O3PbTi (R-3), at 300 K
functional: r2SCAN+rVV10
3rd-order/2nd-order force ratio in percent for thermal displacements with classical statistics: 16
percent 4-phonon contribution to τ⁻¹ of heat-carrying phonons: 7
off-diagonal contribution to lattice thermal conductivity in percent: 7

MoNb3O12Sr4 (Im-3m)
functional: r2SCAN+U
Nb 4d PDOS per atom integrated over occupied states: 2.9
niobium 4d band centre (filled states only, Fermi level at zero): -6.12 eV
Mo 4d PDOS per atom integrated over occupied states: 4.1
molybdenum 4d band centre (filled states only, Fermi level at zero): -4.60 eV
O 2p PDOS per atom integrated over occupied states: 5.0
oxygen 2p band centre (filled states only, Fermi level at zero): -5.85 eV

O26Si4Sr3Ta6 (P-62m)
functional: DFT (r2SCAN)
Ta NQCC (absolute value): 1695 MHz
highest Ta NQR frequency: 362 MHz
main component Vzz of the EFG tensor at Si: 0.29 ×10²¹ V/m²
EFG asymmetry parameter η at the Si site: 0.00

Pb4PuTe5 (I4/mmm)
functional: hybrid DFT (HSE06)
calculated bandgap energy: 0.0 eV

BSe2Th3 (C2/m)
functional: r2SCAN+rVV10
atomic volume: 25 Å³ per atom

AsGa, B_Ga–Te_As center
functional: hybrid DFT (HSE06)
binding energy (positive = bound) for Fermi energy at the valence band edge: 0.01 eV
binding energy (positive = bound) for Fermi energy at mid-gap: 0.01 eV
binding energy (positive = bound) for Fermi energy at the conduction band edge: 0.01 eV
binding energy (positive = bound) for neutral defects: 0.01 eV

CsGd2CuTeS3 (Cmcm)
functional: r2SCAN+rVV10
main component Vzz of the EFG tensor at Te: -7.39 ×10²¹ V/m²
EFG asymmetry parameter η at the Te site: 0.15

Mn2NiO6 (P-31m)
functional: r2SCAN+U
NN Mn–O separation: 1.87 Å
NN Ni–O separation: 2.02 Å

CdS(10-10) [P63mc] on Ge(111) [Fd-3m]
functional: r2SCAN+rVV10 with HSE06 band edges
VBM of CdS relative to Ge: -2.07 eV
CBM of CdS relative to Ge: -0.546 eV
lab value: the interface of Ge with CdS: valence band offset 1.73 eV (Ge's edge is the higher), conduction band offset 0 eV (in size, amorphous Ge on cleaved CdS, photoemission)

Ni2MoWGe4Si4 (C222)
functional: DFT (PBEsol)
wavenumber of the lowest-lying optical phonon at the Brillouin zone centre (negative if imaginary): -147.8 cm^-1

MoO4Pb (P-1)
functional: DFT (r2SCAN)
formation enthalpy: -1.9 eV per atom
lab value: MoO4Pb (wulfenite, I41/a): formation enthalpy -1051.9 kJ/mol, or -1.817 eV/atom (298.15 K)

IrBiSe (P213), on the lattice of IrBiS
functional: DFT (PBEsol)
calculated bandgap energy: 0.7 eV

HfMo4O16Zr (C2)
functional: DFT (r2SCAN)
electron effective mass: 1.63 m_e

B3O6Sb (C2), at 600 K
functional: DFT (r2SCAN)
3rd-order/2nd-order force ratio in percent for thermal displacements with classical statistics: 17

delta′-Ti2N (I41/amd)
functional: DFT (r2SCAN)
superconducting Tc (mu* = 0.10): 0.34 K
superconducting Tc (mu* = 0.16): 0.00 K

ILiSrTe (R-3m)
functional: r2SCAN+rVV10
EFG asymmetry parameter η at the Te site: 0.00
main component Vzz of the EFG tensor at I: -0.43 ×10²¹ V/m²
EFG asymmetry parameter η at the I site: 0.00
I NQCC (absolute value): 7.22 MHz
highest I NQR frequency: 2.17 MHz

Gd4Mo4O11 (Pbam), (010) surface, ending in Gd over Gd and 4 O
functional: r2SCAN+U
calculated band gap at the surface: 0.60 eV

BN on PdSe2
functional: r2SCAN+rVV10
interlayer binding energy per unit area: 14.8 meV/Å²
interlayer distance: 3.36 Å
interface dipole barrier: -0.199 eV

AuGe2Rh (R-3m)
functional: DFT (r2SCAN)
EFG asymmetry parameter η at the Rh site: 0.00
main component Vzz of the EFG tensor at Ge: -19.4 ×10²¹ V/m²
EFG asymmetry parameter η at the Ge site: 0.00
Ge NQCC (absolute value): 91.9 MHz
highest Ge NQR frequency: 15.3 MHz

PTi3 (P42/n)
functional: DFT (r2SCAN)
magnetization M: 0.0 μB per atom

Ag2MgSiTe4 (I-42m), neutral v_Si defect, Si-rich
functional: r2SCAN+rVV10
net magnetic moment change Δμ: 0.0 μB

Ga2NiRh3 (P2/m), on the lattice of Rh3PtGa2
functional: DFT (PBEsol)
remark: without LO-TO splitting
top zone-centre optical mode: 226 cm^-1

single-layer MoS2 contacted by Au(100)
functional: r2SCAN+rVV10
work per unit area to rigidly separate the interface: 0.723 J/m²
interlayer distance: 2.682 Å
work function Φ of the contact: 5.196 eV
vacuum level change (sheet-covered minus bare surface): -0.306 eV

Ga12InMg3 (P4/mmm)
functional: DFT (r2SCAN)
plasma frequency: 8.21 eV
Fermi velocity vF (rms): 11.8 ×10⁵ m/s
ρ0 × λ: 9.15 ×10⁻¹⁶ Ω m²
smallest principal plasma frequency: 7.42 eV
max. plasma freq.: 8.58 eV
resistivity–mean free path product along the best axis: 8.48 ×10⁻¹⁶ Ω m²